3C-SiC, diffusion of silicon-site sulfur via silicon vacancies, q = 0, unpaired electrons: 2 | HSE06 | energy barrier for three-dimensional migration 4.73 eV | highest solute-jump saddle-point energy Esp 1.33 eV
corundum Al2O3, diffusion of aluminum-site gallium via aluminum vacancies, q = -3 | HSE06 (remark: this method missed its lab check) | migration barrier in all three dimensions 2.35 eV